Simulation summary

SevenNet-l3i5 (machine-learned potential) gives Ti3Ta3Al2C4 (P-3m1) a cell volume V (12 atoms) of 157.7 Å³.
PBEsol predicts that SnCoRu2 (Fm-3m) has a cell volume V of 228.5 Å³, a number of formula units Z of 4 and a volume per atom of 14.28 Å³.
r2SCAN gives Mn2Fe3Al4 (P1) a cell volume V of 237.2 Å³ and a number of formula units Z of 2.
PBE+U gives SnGdEr (P63/mmc) a cell volume V (6 atoms) of 166.0 Å³ and a volume per atom of 27.66 Å³.
PBEsol predicts that ZrTa2C3 (Immm) has a cell volume V of 137.5 Å³ and a number of formula units Z of 2.
r2SCAN predicts that SrHfZn4 (P6/mmm) has a cell volume V (Z = 1) of 122.6 Å³.
r²SCAN+rVV10 predicts that GaMgIO6 (P42nm) has a cell volume V (Z = 2) of 187.9 Å³ and a volume per atom of 10.44 Å³.
MACE-MPA-0 (machine-learned potential) predicts that TiNi6Bi (P4/mmm) has a cell volume V of 102.8 Å³ and a number of atoms in the cell of 8.